Computed values

r2SCAN meta-GGA predicts that Hf₄NbC₅ (R3̄m, No. 166) has a cell volume (hexagonal axes, 30 atoms) of 366.6 Å³ and a volume per atom of 12.22 Å³.
r2SCAN meta-GGA predicts that ordered Mg₀.₈Cd₀.₂O (C2/m, No. 12) has a conventional cell volume (20 atoms) of 202.1 Å³.